LiNbFeSn [F4̄3m], (110) facet, 6.5 Å film by PBEsol+DMFT => coefficient of the T-linear term in the electronic heat capacity 29.284 mJ/(mol K²)
Hf2NbSe2Te4 [P3m1] by PBEsol+DMFT => coefficient of the T-linear term in the electronic heat capacity 10.584 mJ/(mol K²)
Mn₂C [I4/mcm] by PBEsol+DMFT => coefficient of the T-linear term in the electronic heat capacity 16.638 mJ/(mol K²)
V₂NiSi₂ [Immm] by PBEsol+DMFT => coefficient of the T-linear term in the electronic heat capacity 7.320 mJ/(mol K²)
Zr₂PdSb₃ [P4̄m2] by PBEsol+DMFT => coefficient of the T-linear term in the electronic heat capacity 7.458 mJ/(mol K²)
W₄Rh [I4/m] by PBEsol+DMFT => coefficient of the T-linear term in the electronic heat capacity 13.020 mJ/(mol K²)
NiRhAl₂ [P4/mmm] by PBEsol+DMFT => coefficient of the T-linear term in the electronic heat capacity 5.756 mJ/(mol K²)
HfCo₄As₂ [P4₂/mnm], (100) facet, 7.0 Å film by PBEsol+DMFT => coefficient of the T-linear term in the electronic heat capacity 64.393 mJ/(mol K²)
TaTiW₂ [P2/m] by PBEsol+DMFT => coefficient of the T-linear term in the electronic heat capacity 11.800 mJ/(mol K²)
Ti4N3O [Cmmm], on the lattice of Ti4C3O by PBEsol+DMFT => coefficient of the T-linear term in the electronic heat capacity 9.960 mJ/(mol K²)
Ni2PbGa2 [P63/mmc] by PBEsol+DMFT => coefficient of the T-linear term in the electronic heat capacity 5.555 mJ/(mol K²)
CrRu2ZnGa [P4/mmm], 1 + 1 superlattice by PBEsol+DMFT => coefficient of the T-linear term in the electronic heat capacity 22.640 mJ/(mol K²)
Co₄Cu₅Ni [P2/m] by PBEsol+DMFT => coefficient of the T-linear term in the electronic heat capacity 176.5 mJ/(mol K²)
NbGeAs [P4/nmm] by PBEsol+DMFT => coefficient of the T-linear term in the electronic heat capacity 2.394 mJ/(mol K²)
Mo₃Pt [Pm3̄n], on the lattice of Nb3Pt by PBEsol+DMFT => coefficient of the T-linear term in the electronic heat capacity 12.616 mJ/(mol K²)
TiCo [Pnma] by PBEsol+DMFT => coefficient of the T-linear term in the electronic heat capacity 5.052 mJ/(mol K²)
Re₂MoTe₆ [P6̄m2] by PBEsol+DMFT => coefficient of the T-linear term in the electronic heat capacity 12.825 mJ/(mol K²)
ruthenium monoboride (RuB), (112̄0)-oriented film, about 7 Å thick, with Co for the outermost Ru by PBEsol+DMFT => coefficient of the T-linear term in the electronic heat capacity 6.106 mJ/(mol K²)
Fe₄NiAl₃ [Cmmm] by PBEsol+DMFT => coefficient of the T-linear term in the electronic heat capacity 39.728 mJ/(mol K²)
HfTiSi [I4/mmm] by PBEsol+DMFT => coefficient of the T-linear term in the electronic heat capacity 8.247 mJ/(mol K²)
HfVS₂Se₂ [C2/m], freestanding sheet, 1 layer by PBEsol+DMFT => coefficient of the T-linear term in the electronic heat capacity 25.074 mJ/(mol K²)
Sr₂RhCdN [P4/mmm], -1% uniaxial strain along [001] by PBEsol+DMFT => coefficient of the T-linear term in the electronic heat capacity 4.460 mJ/(mol K²)
WFe₂Al [P4/mmm] by PBEsol+DMFT => coefficient of the T-linear term in the electronic heat capacity 14.972 mJ/(mol K²)
NbCo2Ga [Fm-3m], (110) surface, 6.2 Å film by PBEsol+DMFT => coefficient of the T-linear term in the electronic heat capacity 15.292 mJ/(mol K²)
YTi₂InC [P4/mmm] by PBEsol+DMFT => coefficient of the T-linear term in the electronic heat capacity 13.385 mJ/(mol K²)
CoAg₂CuIn₂ [P3m1] by PBEsol+DMFT => coefficient of the T-linear term in the electronic heat capacity 60.84 mJ/(mol K²)
RuWO₅ [Amm2] by PBEsol+DMFT => coefficient of the T-linear term in the electronic heat capacity 5.719 mJ/(mol K²)
vanadium tetraphosphide (VP4) [C2/m], (001) facet, 4.9 Å film by PBEsol+DMFT => coefficient of the T-linear term in the electronic heat capacity 9.625 mJ/(mol K²)
AlNiCu [P4mm] by PBEsol+DMFT => coefficient of the T-linear term in the electronic heat capacity 5.247 mJ/(mol K²)
Ta₂Fe₃Ni₄ [C2/m] by PBEsol+DMFT => coefficient of the T-linear term in the electronic heat capacity 80.082 mJ/(mol K²)
MnCo₁₀Ni [Pmm2] by PBEsol+DMFT => coefficient of the T-linear term in the electronic heat capacity 149.5 mJ/(mol K²)
Ni₅Ge, (100)-oriented film, about 11 Å thick, with Pt for the outermost Ni by PBEsol+DMFT => coefficient of the T-linear term in the electronic heat capacity 28.518 mJ/(mol K²)